Simulation summary

Within DFT-PBE, tetragonal GaZn2Ni3 (space group P4/mmm) is found to have a unit cell volume of 73.37 Å³ and a number of formula units Z of 1. Within OFR2, cubic AlCoCuMn (space group F-43m) is found to have a volume of the conventional unit cell (Z = 4) of 191.4 Å³ and a volume per atom of 11.96 Å³.